First-principles data

When La4MgMn3O12 (P-1) is calculated with r2SCAN+U, the energy above hull (E_hull) is 2 meV per atom, the density of states at the Fermi level is 0.07 per eV per atom, the unrenormalized Sommerfeld coefficient γ0 is 3.2 mJ/(mol K²) and the calculated density is 6.52 g/cc.

When ilmenite-type magnesium metasilicate (MgSiO3) is calculated with r²SCAN, the entropy of lattice vibrations at 50 K is 0.5 J/(mol K), the entropy of lattice vibrations at 100 K is 5.5 J/(mol K), the entropy of lattice vibrations at 200 K is 27.5 J/(mol K), the entropy of lattice vibrations at 298 K is 53.5 J/(mol K), the entropy of lattice vibrations at 600 K is 120.5 J/(mol K) and the entropy of lattice vibrations at 1000 K is 179.0 J/(mol K). Experiment gives it a standard entropy of 54.013 J/(mol K) (akimotoite, 298 K).

When NiFe2W (P4/mmm, no. 123) is calculated with r²SCAN, the energy above hull (E_hull) is 254 meV per atom, the cohesive energy is 5.29 eV atom⁻¹, the density of states at the Fermi level is 0.49 per eV per atom, the unrenormalized Sommerfeld coefficient γ0 is 4.60 mJ/(mol K²), the calculated density is 12.4 g/cc and the formation energy per atom including spin-orbit coupling is 0.199 eV atom⁻¹.

When Ir5RuSc6 (Cmmm, no. 65) is calculated with r²SCAN, the energy above hull (E_hull) is 0.0 meV per atom, the cohesive energy is 6.57 eV atom⁻¹, the density of states at the Fermi level is 0.22 per eV per atom, the unrenormalized Sommerfeld coefficient γ0 is 6.1 mJ/(mol K²), the calculated density is 11.18 g/cc and the formation energy per atom including spin-orbit coupling is -1.047 eV atom⁻¹.

We ran r²SCAN on Pd2YMg (Fm-3m, no. 225) and found that its minimum optical phonon frequency ω_min at the Γ point (imaginary modes negative) is 83.46 1/cm, its average linear CTE at 300 K is 15.20 ppm/K, its heat-capacity-weighted average of the mode Grüneisen parameters at 300 K is 2.061, its molar heat capacity at constant pressure and 300 K is 100.04 J/(mol K) and its entropy (298.15 K) is 164.52 J/(mol K).

When Pt2SrBa2 (C2/m, no. 12) is calculated with r²SCAN, the energy above hull (E_hull) is 59 meV per atom, the cohesive energy is 4.18 eV atom⁻¹, the density of states at the Fermi level is 0.41 per eV per atom, the unrenormalized Sommerfeld coefficient γ0 is 4.80 mJ/(mol K²), the calculated density is 7.22 g/cc and the formation energy per atom including spin-orbit coupling is -0.685 eV atom⁻¹.

When Cu6CaO8 (Fm-3m, no. 225) is calculated with PBEsol+DMFT at 600 K, the proportion of states on the magnetic ions at the poorer edge of the DMFT band gap, defined as 0 if the gap is absent or set by a broad band is 0.00 % and the electronic heat capacity coefficient by DMFT is 54 mJ/(mol K²).

We ran r²SCAN on W3VTa (Cmcm, no. 63) and found that its energy above hull (E_hull) is 46 meV per atom, its cohesive energy is 7.38 eV atom⁻¹, its density of states at the Fermi level is 0.51 per eV per atom, its unrenormalized Sommerfeld coefficient γ0 is 6.00 mJ/(mol K²), its calculated density is 16.6 g/cc and its formation energy per atom including spin-orbit coupling is -0.065 eV atom⁻¹.

We ran r2SCAN+rVV10 on PuNp3Tl3Se8 (R-3m, no. 166) and found that its energy above hull (E_hull) is 24 meV per atom, its cohesive energy is 4.55 eV atom⁻¹, its density of states at the Fermi level is 0.48 per eV per atom, its unrenormalized Sommerfeld coefficient γ0 is 17.1 mJ/(mol K²), its calculated density is 7.78 g/cc and its formation energy per atom including spin-orbit coupling is -1.354 eV atom⁻¹.

When TiPrGe (P4/nmm, no. 129) is calculated with PBEsol+DMFT, the Sommerfeld coefficient γ is 12.582 mJ/(mol K²).

We ran PBEsol+DMFT on NiAl3 (P63/mmc) and found that its Sommerfeld coefficient γ is 4.912 mJ/(mol K²).

When ZnFeMn4N2 (P-6m2, no. 187) is calculated with r²SCAN, the energy above hull (E_hull) is 118 meV per atom, the cohesive energy is 3.86 eV atom⁻¹, the density of states at the Fermi level is 0.42 per eV per atom, the unrenormalized Sommerfeld coefficient γ0 is 7.92 mJ/(mol K²) and the calculated density is 6.74 g/cc.

When L10 GaMn is calculated with r²SCAN, the entropy of lattice vibrations at 50 K is 4.2 J/(mol K), the entropy of lattice vibrations at 100 K is 19.0 J/(mol K), the entropy of lattice vibrations at 200 K is 45.6 J/(mol K), the entropy of lattice vibrations at 298 K is 63.8 J/(mol K), the entropy of lattice vibrations at 600 K is 97.6 J/(mol K) and the entropy of lattice vibrations at 1000 K is 122.8 J/(mol K).

When Ni7Ge (Fm-3m) (+3.6% biaxial strain in the (001) plane) is calculated with PBEsol+DMFT, the Sommerfeld coefficient γ is 82.32 mJ/(mol K²).

We ran r²SCAN on amorphous Zr-N-Ta-Si (35 at.% N, 10 at.% Ta and 5 at.% Si, balance Zr) (remark: a learned potential made the glass) and found that its density of states at the Fermi level is 0.43 per eV per atom and its bare Sommerfeld coefficient is 1.2 ×10⁻⁴ k_B/K per atom.

When Au2LaAs2 (I4/mmm, no. 139) is calculated with r²SCAN, the energy above hull (E_hull) is 138 meV per atom, the cohesive energy is 3.92 eV atom⁻¹, the density of states at the Fermi level is 0.41 per eV per atom, the unrenormalized Sommerfeld coefficient γ0 is 4.80 mJ/(mol K²), the calculated density is 10.53 g/cc and the formation energy per atom including spin-orbit coupling is -0.614 eV atom⁻¹.